{"formula": "Co3Te4", "sg": "Fd-3m, cubic", "xc": "DFT (r2SCAN)", "formation energy [eV/atom]": -0.09}
{"formula": "Ba2BiAlSe5", "sg": "Cmc21, orthorhombic", "xc": "r2SCAN+rVV10 and r2SCAN", "largest longitudinal e [C/m²]": 0.20, "largest longitudinal d [pC/N]": 8.8, "largest shear d [pC/N]": 14.7, "size of hydrostatic d [pC/N]": 2.4, "largest longitudinal g [mV m/N]": 65.2, "largest thickness coupling k2 [%]": 0.2}
{"formula": "cubic CdSe", "sg": "F-43m, cubic", "xc": "CHGNet 0.3.0 (machine-learned potential)", "shear modulus (Hill average) [GPa]": 13.65, "Young's modulus (Hill average) [GPa]": 37.56, "elastic constant C11 [GPa]": 62.55, "elastic constant C12 [GPa]": 44.00, "elastic constant C44 [GPa]": 17.70, "Poisson's ratio (Hill average)": 0.375, "observed": "CdSe (F-43m): Young's modulus = 53 GPa (film, on GaSb (211)B substrate, nanoindentation); CdSe (P63mc): shear modulus = 15 GPa (polycrystal, 298 K), Poisson's ratio = 0.37"}
{"formula": "MgVPd2", "sg": "P4/mmm, tetragonal", "xc": "DFT (r2SCAN)", "quadrupole coupling size (V) [MHz]": 4.17, "highest NQR line (V) [MHz]": 0.884, "field gradient Vzz (Pd) [×10²¹ V/m²]": 2.76, "field gradient's asymmetry (Pd)": 0.61, "quadrupole coupling size (Pd) [MHz]": 44.1, "highest NQR line (Pd) [MHz]": 12.4}
{"formula": "BaZn(SeO3)2", "sg": "P21/c, monoclinic", "case": "(011) facet", "xc": "r2SCAN+rVV10", "remark": "perhaps lowered by a distortion", "surface energy [J/m2]": 0.59}
{"formula": "La8RhIrPt2", "sg": "P2/m, monoclinic", "xc": "DFT (r2SCAN)", "mean Bader charge (La) [e]": 1.14, "mean Bader charge (Rh) [e]": -2.19, "mean Bader charge (Ir) [e]": -2.42, "mean Bader charge (Pt) [e]": -2.26}
{"formula": "Pd5AuSe8", "sg": "F-43m", "xc": "DFT (r2SCAN)", "plasma frequency [eV]": 2.73, "rms Fermi velocity [×10⁵ m/s]": 3.48, "resistivity times mean free path [×10⁻¹⁶ Ω m²]": 24.5}
{"formula": "ReTe2", "case": "(001) slab, about 13 Å thick, with selenium in place of the outermost tellurium", "xc": "DFT (LDA)", "work function [eV]": 5.07}